DFT (PBE) run on ScNiBeAl [F-43m, No. 216] finished: crystal density = 4.27 g/cc, ΔE vs. competing phases = 95 meV/atom, crystal binding energy relative to isolated atoms = 4.43 eV per atom, total density of states (TDOS) at E_F = 0.38 per eV per atom